DFT results

tetragonal intermetallic HfAu₄ [I4/m, #87]
functional: r2SCAN
dip position in the reflection spectrum: 440 nm
reflectivity at the dip: 50 %

hexagonal iron aluminum germanide (Fe₃Al₂Ge) [P6₃/mmc, #194]
functional: r2SCAN
dip position in the reflection spectrum: 650 nm
reflectivity at the dip: 49 %

cubic intermetallic HfPdAuGa [F4̄3m, #216]
functional: r2SCAN
dip position in the reflection spectrum: 390 nm
reflectivity at the dip: 35 %

tetragonal intermetallic Co₂NiAl [I4̄m2, #119]
functional: r2SCAN
dip position in the reflection spectrum: 600 nm
reflectivity at the dip: 53 %

orthorhombic intermetallic Sr₄Cu₃Zn [Pmm2, #25]
functional: r2SCAN
dip position in the reflection spectrum: 390 nm
reflectivity at the dip: 42 %

Hf2Ir3In2 [R-3m]
functional: r2SCAN
dip position in the reflection spectrum: 420 nm
reflectivity at the dip: 39 %

cubic intermetallic YMgPtAu [F4̄3m, #216]
functional: r2SCAN
dip position in the reflection spectrum: 410 nm
reflectivity at the dip: 31 %

tetragonal intermetallic Sc₂CuAg [P4/mmm, #123]
functional: r2SCAN
dip position in the reflection spectrum: 490 nm
reflectivity at the dip: 30 %

orthorhombic intermetallic La₃PdAg₂ [Cmmm, #65]
functional: r2SCAN
dip position in the reflection spectrum: 620 nm
reflectivity at the dip: 43 %

trigonal calcium magnesium copper germanide (CaMgCu₂Ge₂) [P3̄m1, #164]
functional: r2SCAN
dip position in the reflection spectrum: 610 nm
reflectivity at the dip: 32 %

hexagonal intermetallic Hf₂Ni₃Al [P6₃/mmc, #194]
functional: r2SCAN
dip position in the reflection spectrum: 670 nm
reflectivity at the dip: 55 %

tetragonal cerium nickel germanide (CeNi₂Ge₂) [I4/mmm, #139]
functional: r2SCAN
dip position in the reflection spectrum: 500 nm
reflectivity at the dip: 35 %

SmZn3 [Pnma]
functional: r2SCAN
dip position in the reflection spectrum: 480 nm
reflectivity at the dip: 51 %

orthorhombic calcium nickel germanide (CaNiGe₂) [Immm, #71]
functional: r2SCAN
dip position in the reflection spectrum: 460 nm
reflectivity at the dip: 42 %

XA-type Fe₂NiAl
functional: r2SCAN
dip position in the reflection spectrum: 520 nm
reflectivity at the dip: 49 %

tetragonal intermetallic MnPt₃ [I4/mmm, #139]
functional: r2SCAN
dip position in the reflection spectrum: 610 nm
reflectivity at the dip: 62 %

tetragonal copper gold aluminum selenide (Cu₂AuAlSe₄) [I4̄2m, #121]
functional: r2SCAN
dip position in the reflection spectrum: 600 nm
reflectivity at the dip: 2 %

orthorhombic intermetallic Ba₂Pd₂Ga [Immm, #71]
functional: r2SCAN
dip position in the reflection spectrum: 430 nm
reflectivity at the dip: 39 %

monoclinic intermetallic Ti₂RhPt₆ [C2/m, #12]
functional: r2SCAN
dip position in the reflection spectrum: 610 nm
reflectivity at the dip: 61 %

tetragonal intermetallic Ir₂TiAl [I4/mmm, #139]
functional: r2SCAN
dip position in the reflection spectrum: 650 nm
reflectivity at the dip: 46 %

orthorhombic scandium ruthenium rhodium silicide (Sc₃RuRh₂Si₃) [Amm2, #38]
functional: r2SCAN
dip position in the reflection spectrum: 500 nm
reflectivity at the dip: 43 %

LaYB12 [P4/mmm]
functional: r2SCAN
dip position in the reflection spectrum: 650 nm
reflectivity at the dip: 5 %

Mg4Ag2Ga3 [C2/m]
functional: r2SCAN
dip position in the reflection spectrum: 700 nm
reflectivity at the dip: 75 %

LaMg2Pd2Ga2 [R-3m]
functional: r2SCAN
dip position in the reflection spectrum: 530 nm
reflectivity at the dip: 40 %